| Formula | Method | Dopant freeze-out temperature [K] |
|---|---|---|
| germanium-doped GaAs with a dopant concentration of 2×10¹³ cm⁻³ under an applied strain of +0.3% | effective-mass theory with HSE06 parameters and dopant level, in ionisation statistics | 39.3 |